Computed values

RhPd2Sn intermetallic (space group P4/mmm)
functional: MACE-MPA-0 (machine-learned potential)
volume of the unit cell (4 atoms): 65.02 Å³

gallium aluminum selenide (GaAlSe3) (space group Cmc2_1)
functional: PET-OMat-S+D3(BJ) (machine-learned potential)
volume of the unit cell (Z = 4): 464.3 Å³
volume per atom: 23.21 Å³

silver tetrachloropalladate (space group Cmce)
functional: r²SCAN
volume of the unit cell (Z = 4): 661.4 Å³
volume per atom: 23.62 Å³

MgAu4Zn2Sn intermetallic (space group R-3m)
functional: r²SCAN
volume of the conventional unit cell (hexagonal axes, Z = 3): 434.2 Å³

Bi3Ir4SbSe4 (space group R3)
functional: GGA-PBEsol
unit cell volume (hexagonal axes): 740.5 Å³
number of formula units Z: 3

H3OVBr3 (space group P6_3)
functional: r2SCAN+U
conventional cell volume (16 atoms): 306.1 Å³

ZnAuAgGeSe4 (space group I-4)
functional: PET-OMAD-S+D3(BJ) (machine-learned potential)
unit cell volume: 372.9 Å³
number of atoms in the cell: 16

SnGe3C6 (space group R3m)
functional: r²SCAN
unit cell volume (hexagonal axes): 358.3 Å³
number of formula units Z: 3

barium zirconium oxide (Ba2Zr3O8) (space group C2/m)
functional: rigid-ion Morse (force field)
unit cell volume (Z = 2): 444.8 Å³

SrCa2Zn2 intermetallic (space group Cmmm)
functional: r²SCAN
volume of the unit cell (10 atoms): 318.3 Å³
volume per atom: 31.83 Å³

monazite-type strontium selenate
functional: r²SCAN
volume of the conventional unit cell (Z = 4): 350.2 Å³

magnesium cadmium zinc sulfide (MgCdZnS3) (space group P3m1)
functional: PBEsol+D3
unit-cell volume (6 atoms): 131.5 Å³
volume per atom: 21.91 Å³